Simulation summary

With r²SCAN, we obtain for AcNb2O7Rb (No. 123) a ⟨q_Bader⟩(Rb) of 0.90 e, a ⟨q_Bader⟩(Ac) of 2.31 e, a ⟨q_Bader⟩(Nb) of 2.83 e and a ⟨q_Bader⟩(O) of -1.27 e. With SevenNet-l3i5 (machine-learned potential), we obtain for Sb3SiZr2 (No. 115) a G_Hill of 34.18 GPa, a Young's modulus (Voigt–Reuss–Hill average) of 91.09 GPa, an elastic stiffness constant C11 of 124.1 GPa, an elastic stiffness constant C12 of 82.86 GPa, an elastic stiffness constant C13 of 59.41 GPa and an elastic stiffness constant C33 of 165.2 GPa. Calculations on ScTe (P63/mmc) with r²SCAN, from the Fermi surface yield a directionally averaged Drude plasma energy of 2.26 eV. Calculations on Ba3In8Pd3 (No. 71) with r²SCAN yield a reflectivity (450 nm) of 57 %, a reflectivity (550 nm) of 55 %, a reflectivity (633 nm) of 57 % and a reflectivity (650 nm) of 58 %. Calculations on K6O6Pu (No. 148) with r²SCAN shifted to the HSE06 gap yield a long-wavelength limit of the optical refractive index n∞ of 1.76, an ion-clamped dielectric constant of 3.10, a n(589 nm) of 1.81, a long-wavelength Δn of 0.008, a refractive-index anisotropy at 589 nm of 0.014 and an Abbe coefficient of 20. Calculations on BaEr2Se4 (No. 62) (calculated at 300 K) with r²SCAN+rVV10 yield a frequency ω at which the normalized cumulative κL reaches 50% of 39 1/cm and a frequency ω at which the normalized cumulative κL reaches 90% of 91 1/cm. With r²SCAN, we obtain for Sr2LaAu2 (P4/mbm) a partial DOS of Sr 4d states at EF per eV and Sr atom of 0.60, a partial DOS of La 5d states at EF per eV and La atom of 1.77, a partial DOS of La 4f states at EF per eV and La atom of 0.18 and a partial DOS of Au 5d states at EF per eV and Au atom of 0.042. With MS2, we obtain for AuLaSb2 (No. 129) an E_form of -0.8 eV per atom. Calculations on BiO4Ru (No. 7) with r²SCAN and PBEsol+U (remark: signs depend on the cell's orientation) yield a piezoelectric stress coefficient e11 of 2.57 C m⁻², a piezoelectric stress coefficient e12 of -0.08 C m⁻², a piezoelectric stress coefficient e13 of -0.49 C m⁻², a piezoelectric stress coefficient e15 of 1.05 C m⁻², a piezoelectric stress coefficient e24 of -0.55 C m⁻² and a piezoelectric stress coefficient e26 of 1.87 C m⁻². Calculations on LiGeSbF6 (P3) with r²SCAN+rVV10 yield a minimum germanium–fluorine bond distance d_min of 1.90 angstrom, a minimum antimony–fluorine bond distance d_min of 1.96 angstrom and a minimum lithium–fluorine bond distance d_min of 1.99 angstrom. Calculations on the (11-20) GaHPRb surface (No. 156) (5.9 Å thick film) with HISS yield a theoretical energy band gap of 2.2 eV. With G0W0 with spin-orbit coupling, we obtain for GeO4Ti (No. 65) a theoretical energy band gap of 3.2 eV. Calculations on Y2OSe2 (Pnma) with r²SCAN yield an E_form of -2.8 eV per atom. With revTPSS, we obtain for Mg5PdSn (No. 123) an atomic volume of 21 A^3/atom. Calculations on C2TaU (No. 166) with r²SCAN yield an atomic volume of 13 A^3/atom. Calculations on SmCoAsO (P4/nmm) with r²SCAN yield an As quadrupolar coupling magnitude of 4.91 MHz, a maximum arsenic nuclear quadrupole resonance (NQR) frequency of 2.46 MHz, a Vzz(O) of 1.28 ×10²¹ V/m², an O quadrupolar asymmetry parameter ηQ of 0.00, an O quadrupolar coupling magnitude of 0.790 MHz and a maximum oxygen nuclear quadrupole resonance (NQR) frequency of 0.237 MHz.